According to PBEsol on HSE06 bands, electron transport in 1T-Se₂Zr (remark: The power factor isn't converged with the carriers' mesh of wavevectors) has a charge-carrier drift mobility μ at a temperature of 300 K of 49 cm² V⁻¹ s⁻¹, a weighted mobility (T = 300 K) of 100 cm² V⁻¹ s⁻¹, a diffusion coefficient D at 300 K of 1.3 cm²/s, a carrier momentum relaxation time τm at T = 300 K of 15 fs, an acoustic-mode share of the electrical resistance to the nearest 5 per cent of 5 and a 300 K effective mass for conductivity calculations of 0.55 m0.
According to r²SCAN, AlFe₂Pd₈ (C2/m) has an average QTAIM charge of Fe of 0.80 e, an average QTAIM charge of Pd of -0.42 e and an average QTAIM charge of Al of 1.77 e.
At the r²SCAN level, a dilute Sn solute in Co2Al5 (P63/mmc) (remark: it replaces Al) shows an enthalpy of solution at saturation of 0.97 eV and a volume difference relative to the pure host of 6.6 Å³ per solute atom.
At the r²SCAN level, Ca2Pd5Au12 (R-3m) shows an E_form of -0.3 eV atom⁻¹.
According to r2SCAN+rVV10, Br₂Cl₈Os (C2/m) has a nearest-neighbour bond length d(Br–Cl) of 2.19 Å and a nearest-neighbour bond length d(Os–Cl) of 2.28 Å.
At the r2SCAN+rVV10 with HSE06 band edges level, Im-3m V(111) on P-421m BaSe3(100) (remark: this method failed a lab check: a barrier's change between two metals on one substrate) shows an n-type Schottky barrier height of 0.562 eV and a p-type Schottky barrier height of 1.30 eV.
According to r²SCAN, LiS₂Sc (R3̄m) has a mean phonon frequency ⟨ω⟩ for Li atoms of 219 cm^-1, a mean phonon frequency ⟨ω⟩ for Sc atoms of 213 cm^-1 and a mean phonon frequency ⟨ω⟩ for S atoms of 235 cm^-1.
According to LDA, half-Heusler GeNiTi (F4̄3m) has a longitudinal wave speed cL in a polycrystal of 6.542 km/s, a polycrystalline shear wave velocity of 3.675 km/s and a θD from elastic constants of 502.1 K.
According to r²SCAN, BiNi₂Sr₅ (I4/mcm) has a shortest Ni–Ni bond length of 2.30 Å, a nearest-neighbour bond length d(Sr–Ni) of 3.12 Å and a nearest-neighbour bond length d(Sr–Bi) of 3.55 Å.
At the r2SCAN+U and HSE06 level, Ba₂FeInO₅ (Imma) shows a static dielectric constant ε0 of 16.
According to r²SCAN, Bi₂CaO₄ (Pnma) has an energy above the hull (EAH) of 114 meV atom⁻¹, an atomization energy per atom of 4.33 eV atom⁻¹, a density of 8.20 g cm⁻³ and a formation energy per atom including spin-orbit coupling of -1.632 eV atom⁻¹.
According to r²SCAN, F₇In₂Tl (Cmmm) has a conduction-band effective mass of 1.70 m0.
According to r2SCAN + spin-orbit coupling, mobile holes (h⁺) in MgP₄ (P2₁/c) (remark: The undoped crystal's own electrons and holes change the coefficient by 10 μV/K or more up to 10¹⁹ per cm³ at 900 K, and the second set's often at heavier doping and lower temperature too. Those values hang on the gap, and on giving electrons and holes the same relaxation time. r2SCAN usually makes a gap too narrow. HSE06 gives these bands a gap of 1.20 eV) has a S at carrier concentration 1e+18 cm⁻³ and T = 300 K of 438 μV/K, a S at carrier concentration 1e+19 cm⁻³ and T = 300 K of 255 μV/K, a S at carrier concentration 1e+20 cm⁻³ and T = 300 K of 152 μV/K and a S at carrier concentration 1e+21 cm⁻³ and T = 300 K of 57 μV/K.
At the r²SCAN level, CdGaPS (R3m) shows a highest linear electro-optical (Pockels) coefficient of 2.93 pm/V, a maximum electro-optic figure of merit n³r of 58.9 pm/V and a maximum n³r/ε with ε along the applied field of 5.57 pm/V.
According to r2SCAN+rVV10, Ca₂GeS₂Se₂Sr (Cm) has a calculated smallest direct gap of 1.23 eV.
At the HSE06 level, AuBa₂P(112̄0) surface (R3̄m) (film thickness 18.5 Å) shows a surface energy of 0.6 J/m^2.
At the r²SCAN level, Ga₂Pd₃Y₃ (Cmcm) shows an interband ε2 at 0.5 eV of 93, an interband ε2 at 0.75 eV of 53, an interband ε2 at 1 eV of 42, an interband ε2 at 1.25 eV of 33, an interband ε2 at 1.5 eV of 25 and an interband ε2 at 2 eV of 13.
At the r²SCAN level, Ru₂Sc₃Y (P4/mmm) shows an interband ε2 at 3 eV of 11 and an interband ε2 at 5 eV of 9.0.
At the r²SCAN level, B₂O₆SrY (R3̄) shows an electron occupation of the 4d subshell per yttrium atom of 1.1, a DOS-weighted average of E − EF over occupied Y 4d states of -3.12 eV, an electron occupation of the 2p subshell per boron atom of 1.0, a DOS-weighted average of E − EF over occupied B 2p states of -4.11 eV, an electron occupation of the 2p subshell per oxygen atom of 4.9 and a DOS-weighted average of E − EF over occupied O 2p states of -2.54 eV.
At the r²SCAN level, Ba₂F₂O₂Pd (I4/mmm) shows an E_form of -2.8 eV atom⁻¹.
At the r2SCAN+rVV10 level, NaPSn (P6₃mc) (absolute temperature 300 K) shows a median group velocity of heat-carrying phonons along the direction of highest thermal conductivity of 1.6 km/s and a κ-weighted median phonon lifetime for transport along the most conductive direction of 12 ps.
According to r²SCAN, the (001) surface of K3Zn2F7 (I4/mmm) (ending in F over K, from the bulk band edges) has a surface ionization energy of 5.6 eV.
At the r²SCAN level, AlGaP₂ (C2/m) shows a smallest first-neighbour distance of gallium of 2.389 Å and a maximum first-shell Ga–neighbour separation r_max of 2.514 Å.
Experiment gives O3PbTi (tetragonal, P4mm) a formation enthalpy of -1145.2 kJ/mol (298 K). At the r²SCAN level, O₃PbTi (R3̄) shows an E_form of -2.5 eV atom⁻¹.